Computed values

AlPdCaSi2 (#119), (100) surface plane, 4.1 Å slab by HSE06 -> electron work function 3.88 eV
monoclinic caesium hydrogen sulfate, (100) surface plane, O-terminated, with O and Cs beneath, from the bulk band edges by r2SCAN -> VBM depth below vacuum 7.26 eV